First-principles data

r2SCAN meta-GGA predicts that Pd3PtIn4 (R3, #146) has a cell volume (hexagonal axes, Z = 3) of 429.4 Å³.
r2SCAN meta-GGA predicts that tin(II) bromide iodide (Pnma, #62) has a volume of the conventional unit cell of 441.4 Å³, a number of formula units Z of 4 and a volume per atom of 36.78 Å³.
SCAN predicts that vacancy-ordered double perovskite dicesium tin hexaiodide has a unit cell volume of 1633 Å³, a number of atoms in the cell of 36 and a volume per atom of 45.37 Å³.
DFT (PBEsol) gives MgTe (Fm-3m) a volume of the unit cell of 206.0 Å³, a number of formula units Z of 4 and a volume per atom of 25.75 Å³.
DFT (PBEsol) predicts that MgZnPI (P3m1, #156) has a cell volume V (4 atoms) of 111.2 Å³.
r2SCAN meta-GGA gives Pb4HgS5 (I4) a volume of the unit cell of 515.3 Å³ and a number of formula units Z of 2.
r²SCAN+D3(BJ) gives Ca2InTaO6 (P4/mmm, #123) a cell volume V (Z = 1) of 132.1 Å³ and a volume per atom of 13.21 Å³.
r2SCAN meta-GGA predicts that InGa3PSb3 (Pmm2, #25) has a volume of the conventional unit cell of 223.7 Å³ and a number of formula units Z of 1.